First-principles data

Crystal	Space group	System	Functional	Remark	Result	expt.
cubic PtSiSb	P213	-	PBE	-	formation energy -0.4 eV per atom	-
tetragonal SnSiO4	I-4	-1.2% uniaxial deformation along [001]	PBEsol	-	lowest optical phonon at the zone centre (negative if imaginary) 121.0 cm⁻¹	-
orthorhombic FeGeP2	Pna21	-	r²SCAN	-	density 4.10 g/cm³; cohesive energy 3.89 eV/atom	-
body-centered cubic Na	-	-	PBEsol	-	computed band gap 0.0 eV	band gap 0 eV (bcc, a metal, no gap)
delafossite CuInO2	R-3m	at 6 GPa	r²SCAN	-	computed smallest direct gap 1.402 eV	-
hexagonal CoCu	P-6m2	(11-20) facet, 5.0 Å thin film	PBE	-	mean distance to the nearest neighbour 2.384 Å; distance between the film's outermost nuclei 3.699 Å; shortest distance between two atoms 2.332 Å	-
hexagonal NaInPb6	P-6m2	-	r²SCAN	-	volume 30 Å³ per atom	-
trigonal HfTi2C2N	P-3m1	-	PBEsol	-	lattice constant a 3.095 Å; lattice constant c 7.578 Å; density 8.248 g/cm³; mean distance to the nearest neighbour 2.165 Å	-
monoclinic CsTaO3	C2/m	-	PBE	-	computed least direct gap 3.62 eV	-
triclinic Na4IrO5	P-1	-	r²SCAN	-	density 5.13 g/cm³; energy above competing phases -41 meV/atom; cohesive energy 4.03 eV/atom	-
Ce2Si7	Cmmm	-	the RPA on formation and cohesion (on PBEsol's orbitals)	-	formation energy by the RPA -0.32 eV per atom	-
natrochalcite-type NaCo2Mo2O10H3	-	-	r2SCAN+U	-	density 4.07 g/cm³; energy above competing phases -25 meV/atom	-
hexagonal LiV2B6	P6/mmm	-	PBE	-	magnetic moment 0.0 μB per atom	-
(P, F) co-doped WS2–50% WSe2 (10^18 cm⁻³ P, 10^19.1 cm⁻³ F) grown at 600 °C and anion share 0.7	-	-	VASP (PBEsol with hybrid band edges)	in holes, at the solubility limit	log10 of the doping limit per cm³ 17.12	-
tetragonal CrSnOsO6	P42nm	-	r2SCAN+U	-	largest atomic moment 2.39 μB; magnetisation 0.00 T; lead of parallel spins over the best other order -45 meV per magnetic atom	-
trigonal HgNbO3	P-3	-	r2SCAN+rVV10	-	computed least direct gap 2.95 eV	-
rhombohedral LaPdO3	R-3c	-	r²SCAN	-	formation energy -2.1 eV per atom	-
A-type Y2O3	P-3m1	-	HSE06@PBE	-	computed band gap 6.0 eV	Y2O3 (cubic, Ia-3): band gap 5.6 eV
trigonal Pb2GeBr6	P31m	-	r2SCAN+rVV10	-	magnetic moment 0.0 μB per atom	-
Li3Lu2Te4	R-3m	-	r2SCAN+rVV10	-	formation energy -1.3 eV per atom	-
tetragonal NiHg2	P4/mmm	-	r²SCAN	-	shear modulus 33 GPa; Young's modulus 88 GPa	-
Ca2ZrTiO6	Fm-3m	-	HSE06	-	computed band gap 4.1 eV	-
Zr2RuCd	Fm-3m	-	r²SCAN	-	density 8.49 g/cm³; energy above competing phases 190 meV/atom; cohesive energy 4.92 eV/atom; states at Fermi level 0.72 per eV per atom	-
trigonal BaCoO2	P3121	-	r2SCAN+U+rVV10	-	largest atomic moment 2.37 μB; magnetisation 0.00 T; lead of parallel spins over the best other order -76 meV per magnetic atom	-
tetragonal Pb2ThO4	P4/mmm	-	HSE06	-	volume 23 Å³ per atom	-
orthorhombic TaV3Fe2B4	Amm2	-	r²SCAN	-	density 8.21 g/cm³; energy above competing phases 65 meV/atom; cohesive energy 6.27 eV/atom; states at Fermi level 0.39 per eV per atom	-
ThIr2	Fd-3m	-	r²SCAN	-	computed band gap 0.0 eV	band gap 0 eV (a metal, no gap)
cubic perovskite RbSrCl3	-	-	rev-vdW-DF2	-	computed least direct gap 4.70 eV	-
orthorhombic ScNiGa	Pnma	-	r²SCAN	-	volume 16 Å³ per atom	-
NaNbO3	R3c	-	r²SCAN	-	electronic permittivity by r2SCAN 4.83	-
tetragonal CsNbO2F2	P4/mmm	-	HSE06	-	computed least direct gap 3.69 eV	-
tetragonal LiSr2IrO6	I4/m	-	r²SCAN	-	magnetic moment 0.2 μB per atom	-